Within r²SCAN+rVV10, F-43m InP(100) on I-42d MgGeAs2(001) is found to have a shortest interatomic distance across the interface of 2.35 Å.

CoSnS (space group P2_1/c) was studied in r²SCAN, where its electric field gradient Vzz at S equals 4.75 ×10²¹ V/m², its (Vxx − Vyy)/Vzz at the S site equals 0.32, its absolute value of the nuclear quadrupole coupling constant of sulfur equals 7.97 MHz and its highest pure quadrupole resonance frequency of sulfur equals 4.05 MHz.